Calculated properties

Crystal & Space group & System & Method & Result \\
\hline
IrNiCuAl & P4mm & - & DFT-PBEsol & density of states N(E) averaged over approximately E$_F$ ± 0.2 eV 0.687 states/eV per atom; mean carrier speed at the Fermi energy 3.104 10⁵ m/s \\
Ag$_3$Al$_5$ & Pmmm, #47 & on the lattice of Ag3Sn5 & DFT (LDA) & density of states N(E) averaged over approximately E$_F$ ± 0.2 eV 0.456 states/eV per atom \\
Hf6CuTe2 & P-62m & (10-10) surface, 19.5 Å film & vdW-DF3-opt1 & density of states N(E) averaged over approximately E$_F$ ± 0.2 eV 0.888 states/eV per atom \\
Rh$_3$Au & Cmmm, #65 & - & DFT (r2SCAN) & density of states N(E) averaged over approximately E$_F$ ± 0.2 eV 1.596 states/eV per atom; mean carrier speed at the Fermi energy 3.255 10⁵ m/s \\
SrMg4Sc & F-43m & +2.4% uniaxial strain along [110] & DFT (r2SCAN) & density of states N(E) averaged over approximately E$_F$ ± 0.2 eV 0.753 states/eV per atom; ΔE vs. the undeformed cell 2.960 meV per atom; uniaxial tensile stress (negative in compression) 1.335 GPa \\
Zr$_6$NiBi$_2$ & P$\bar{6}$2m, #189 & - & HISS & density of states N(E) averaged over approximately E$_F$ ± 0.2 eV 0.498 states/eV per atom \\
HfTa$_2$Al$_2$ & P4/mbm, #127 & - & DFT-PBEsol & density of states N(E) averaged over approximately E$_F$ ± 0.2 eV 0.529 states/eV per atom; Voigt–Reuss–Hill shear modulus 103.2 GPa; Hill-averaged Young's modulus 255.0 GPa; stiffness matrix element C11 299.5 GPa; stiffness matrix element C12 61.89 GPa; stiffness matrix element C13 122.5 GPa \\
VRuIr6 & P4/mmm & - & DFT-PBEsol & density of states N(E) averaged over approximately E$_F$ ± 0.2 eV 0.862 states/eV per atom; Voigt–Reuss–Hill shear modulus 237.7 GPa; Hill-averaged Young's modulus 586.0 GPa; stiffness matrix element C11 712.1 GPa; stiffness matrix element C12 140.1 GPa; stiffness matrix element C13 244.8 GPa \\
AuNi3 & Pm-3m & on the lattice of AuCu3 & HISS & density of states N(E) averaged over approximately E$_F$ ± 0.2 eV 0.744 states/eV per atom; spin polarization ratio near the Fermi energy -68.62 %; largest single-site spin moment (m$_{max}$) 0.906 Bohr magnetons \\
In$_3$Bi$_2$ & P$\bar{3}$m1, #164 & on the lattice of In3Sb2 & LDA (VWN) & density of states N(E) averaged over approximately E$_F$ ± 0.2 eV 0.393 states/eV per atom \\
CoNi$_4$ & I4/m, #87 & (110) slab, 7.8 Å film & DFT-PBEsol & density of states N(E) averaged over approximately E$_F$ ± 0.2 eV 1.401 states/eV per atom; spin polarization ratio near the Fermi energy -74.02 %; largest single-site spin moment (m$_{max}$) 1.783 Bohr magnetons \\
V$_4$C$_2$SSe & P$\bar{6}$m2, #187 & on the lattice of Ti4C2SSe & DFT-PBEsol & density of states N(E) averaged over approximately E$_F$ ± 0.2 eV 0.775 states/eV per atom \\
niobium digermanide & I4/mmm, #139 & +0.75% biaxial strain in the (001) plane & vdW-DF2 & density of states N(E) averaged over approximately E$_F$ ± 0.2 eV 0.402 states/eV per atom; mean carrier speed at the Fermi energy 5.822 10⁵ m/s; ΔE vs. the undeformed cell 1.419 meV per atom; mean in-plane stress (negative in compression) 1.657 GPa \\
PtTiCuAl$_3$ & Pmm2, #25 & - & HISS & density of states N(E) averaged over approximately E$_F$ ± 0.2 eV 0.317 states/eV per atom \\
YZn$_2$Ga$_2$ & I4/mmm, #139 & - & hybrid DFT (HSE06) & density of states N(E) averaged over approximately E$_F$ ± 0.2 eV 0.174 states/eV per atom \\
LaOsSi$_3$ & I4mm, #107 & - & LAK & density of states N(E) averaged over approximately E$_F$ ± 0.2 eV 0.360 states/eV per atom \\